[r2SCAN, for the best-conducting or the mean polarisation] B4N4Rb (P-6m2), wavelength: 1550, thickness: 10: energy of the lowest-lying plasmon mode for the most conducting or the mean polarization = 1.73 eV, photon energy for an interband contribution of 1 to the imaginary permittivity (light polarized along the best-conducting direction or polarization-averaged) = 5.29 eV
[r2SCAN with spin–orbit coupling] lanthanum silver gallium sulfide La2AgGaS5 (Cmc21), hole transport (remark: The undoped crystal's own electrons and holes change the coefficient by 10 μV/K or more up to 10¹⁸ per cm³ at 900 K, and the second set's often at heavier doping and lower temperature too. Those values hang on the gap, and on giving electrons and holes the same relaxation time. r2SCAN usually makes a gap too narrow. HSE06 gives these bands a gap of 2.11 eV): peak relaxation-time-normalized power factor at room temperature = 14 ×10¹⁰ W/(m K² s), peak relaxation-time-normalized power factor at 600 K = 21 ×10¹⁰ W/(m K² s), peak relaxation-time-normalized power factor at 900 K = 23 ×10¹⁰ W/(m K² s)
[r2SCAN with HSE06 band edges] NbPt2 on Ge(111) (remark: this method failed its lab check): n-SBH = 0.74 eV, p-SBH = -0.08 eV
[r2SCAN+rVV10 with HSE06 band edges] ordered Mg0.25Cd0.75Te (I-42m), substitutional Co impurity at the Mg site (Co_Mg), optimal growth conditions for forming the defect: formation energy (charge +1, Fermi level at VBM) = 0.55 eV, formation energy (charge 0, Fermi level at VBM) = 0.45 eV, formation energy (charge -1, Fermi level at VBM) = 2.13 eV
[r2SCAN+rVV10] barium aluminum selenide Ba3Al2Se6 (C2/c): E_hull = 7 meV/atom, crystal binding energy relative to isolated atoms = 4.60 eV atom⁻¹, D_calc = 4.72 g cm⁻³
[r2SCAN+rVV10] SmH2Br (R-3m) (remark: 4f levels left out): calculated bandgap = 2.03 eV
[r2SCAN+U] sodium silver copper chloride Na3Ag3CuCl8 (C2/m): E_hull = 21 meV/atom, D_calc = 3.61 g cm⁻³
[DFT (r2SCAN)] Gd2YTaO7 (Cmcm): calculated bandgap = 3.90 eV
[DFT (r2SCAN)] platinum zinc boride Pt3ZnB (R-3m): electric field gradient V_zz at Zn = 4.77 ×10²¹ V/m², quadrupole asymmetry parameter for zinc = 0.00, Zn NQCC (absolute value) = 14.1 MHz, highest-frequency Zn NQR line = 4.22 MHz, quadrupole asymmetry parameter for boron = 0.00
[r2SCAN+rVV10] bismuth indium selenide BiInSe2 (R3m): E_hull = 115 meV/atom, crystal binding energy relative to isolated atoms = 3.05 eV atom⁻¹, D_calc = 6.84 g cm⁻³, formation energy with SOC = -0.344 eV atom⁻¹
[DFT (r2SCAN)] intermetallic ScMgCu (P-62m): average volume per atom = 18.6 Å3/atom
[DFT (r2SCAN)] Tc2Al (I4/mmm): D_calc = 8.87 g cm⁻³, E_compound − E_competing phases = -112 meV/atom, crystal binding energy relative to isolated atoms = 5.83 eV atom⁻¹, density of states at the Fermi level = 0.57 per eV per atom; vs observed: density = 8.895 g/cm³ (X-ray)
[DFT (r2SCAN)] BZO (BaZrO3) (I4/mcm), Zr 3d XPS peak, reference: zirconium, in space group 194: VBM-referenced binding energy (BE) = 179.17 eV, shift in binding energy = 0.37 eV, core-level shift in the initial-state approximation = -1.86 eV, BE shift due to core-hole screening = 2.24 eV
[r2SCAN+rVV10] In2MoWN6 (R3): directionally averaged hole effective mass (harmonic mean) = 0.921 m₀, median ħω of optical transitions = 4.109 eV
[DFT (r2SCAN)] GdY2SbO7 (Cmcm): a-axis hole mass m_h,a = 0.86 m₀, effective hole mass parallel to b = 3.2 m₀, c-axis hole mass m_h,c = 3.3 m₀
[DFT (r2SCAN)] manganese iron germanide MnFe6Ge (P-6m2): spin polarisation near the Fermi level = -38.91 %, highest spin moment of any atom = 3.824 μ_B
[DFT (r2SCAN)] ordered Hf0.5Zr0.5N (R-3m): fraction of daylight transmitted by a 10-nm-thick film = 61 %, width of the hyperbolic frequency range = 0.00 eV, average interband contribution to Im(ε) in the 800–2500 nm range = 24
[DFT-PBEsol] calcium indate (CaIn2O4) (Fd-3m), under biaxial strain of -1.2% in the (001) plane: average volume per atom = 14.1 Å3/atom
[hybrid DFT (HSE06)] F2Ge2Ho3LiO8 (C2/c), substitutional Al impurity at the Ge site (Al_Ge) (remark: 4f levels left out): acceptor ionization energy (0/−1) = 1.20 eV, (0/−1) charge transition level below the CBM = 4.98 eV
[HSE06 with spin–orbit coupling] AsNbO5 (P4/n), electron transport: thermopower S with 1e+18 carriers/cm³ at 900 K = -662 μV/K, thermopower S with 1e+19 carriers/cm³ at 900 K = -464 μV/K, thermopower S with 1e+20 carriers/cm³ at 900 K = -269 μV/K, thermopower S with 1e+21 carriers/cm³ at 900 K = -93 μV/K
[DFT (r2SCAN)] intermetallic NiPd2Bi4 (C2/m): shear modulus μ = 26.6 GPa, modulus of elasticity = 71.6 GPa, negative ratio of transverse to axial strain = 0.35, D_calc = 11.2 g cm⁻³, bulk modulus (K) = 77.5 GPa, A^U = 1.4
[r2SCAN+rVV10 shifted to the HSE06 gap] cesium thallium palladium bromide CsTlPdBr4 (Pmmm): long-wavelength refractive index = 1.94, electronic contribution to the dielectric constant = 3.75, refractive index at 589 nm = 2.02, birefringence Δn at long wavelengths = 0.225, 589 nm birefringence = 0.291, direct optical absorption onset E_onset at 1 μm⁻¹ = 3.36 eV
[DFT (r2SCAN)] intermetallic Y2CoNiAl4 (Amm2): average interband contribution to Im(ε) in the 800–2500 nm range = 27
[DFT (r2SCAN)] HfO6SbY (P-31c): average vibrational frequency of the yttrium atoms = 169 cm⁻¹, average vibrational frequency of the hafnium atoms = 154 cm⁻¹, average vibrational frequency of the antimony atoms = 243 cm⁻¹, average vibrational frequency of the oxygen atoms = 449 cm⁻¹